DFT results

K5Ag8ScF32 (P422) by r2SCAN → ΔEf -1.92 eV per atom
tetragonal B2Ir5MgY2 (No. 127) by r2SCAN → ΔEf -0.76 eV per atom
orthorhombic Mo2ReTe8Ti (No. 25) by PBEsol (remark: doubtful: it includes the strain energy of another functional's geometry) → ΔEf -0.15 eV per atom
orthorhombic AlLu2Ni2 (No. 71) by r2SCAN → ΔEf -0.59 eV per atom